Calculated properties

Task: estimate the r2SCAN+U result for MnFrAtO$_{6}$ (space group P312, trigonal).
Answer: cell volume 164.3 Å³, number of atoms in the cell 9 and volume per atom 18.26 Å³

Task: estimate the Stillinger-Weber (force field) result for ZnHgTe$_{2}$ (space group P3m1, trigonal).
Answer: cell volume V 123.5 Å³ and number of formula units Z 1

Task: estimate the GGA-PBE result for A7 antimony.
Answer: unit cell volume (hexagonal axes, 6 atoms) 190.1 Å³

Q: What does vdW-DF2 give for SnGe$_{3}$Si$_{6}$ (space group I-4m2, tetragonal)?
A: The unit cell volume is 483.3 Å³, the number of formula units Z is 2 and the volume per atom is 24.17 Å³.

Task: estimate the r2SCAN+U result for Ta$_{2}$CrO$_{5}$N (space group C2/m, monoclinic).
Answer: conventional cell volume 405.0 Å³ and number of formula units Z 4

Task: estimate the DFT-LDA result for Pb4Se3S (space group Pm-3m).
Answer: cell volume V 214.6 Å³ and number of formula units Z 1

Q: What does HSE give for TaCuAl (space group Imma)?
A: The volume of the conventional unit cell (Z = 4) is 173.5 Å³ and the volume per atom is 14.45 Å³.

Task: estimate the revPBE result for B4AsN3 (space group P-43m).
Answer: volume of the conventional unit cell 63.18 Å³ and number of atoms in the cell 8

Task: estimate the r2SCAN+rVV10 result for SbAs (space group P213).
Answer: cell volume V 225.0 Å³ and number of formula units Z 4

Q: What does GGA-PBEsol give for ordered PbHf$_{0.5}$Zr$_{0.5}$O$_{3}$ (space group P4/mmm, tetragonal)?
A: The unit-cell volume (10 atoms) is 140.8 Å³ and the volume per atom is 14.08 Å³.

Q: What does PET-OMat-S (machine-learned potential) give for GaMg$_{14}$Li (space group Amm2, orthorhombic)?
A: The cell volume V (32 atoms) is 701.7 Å³.

Task: estimate the r²SCAN result for La$_{2}$CCl (space group R-3m, rhombohedral).
Answer: cell volume (hexagonal axes, 12 atoms) 284.2 Å³

Task: estimate the PET-MAD-S 1.6 (machine-learned potential) result for AlGaInP$_{3}$ (space group P3m1, trigonal).
Answer: unit cell volume (Z = 1) 132.7 Å³ and volume per atom 22.12 Å³

Q: What does PET-OMat-S (machine-learned potential) give for InRh$_{2}$Li (space group Fm-3m, cubic)?
A: The cell volume V is 243.1 Å³, the number of formula units Z is 4 and the volume per atom is 15.19 Å³.

Q: What does r²SCAN give for Pd5Ag4Al (space group Cmmm)?
A: The unit-cell volume is 313.8 Å³, the number of formula units Z is 2 and the volume per atom is 15.69 Å³.

Task: estimate the GGA-PBEsol result for Cu$_{2}$Au$_{4}$Y (space group I4/mmm, tetragonal).
Answer: cell volume V 242.3 Å³, number of atoms in the cell 14 and volume per atom 17.30 Å³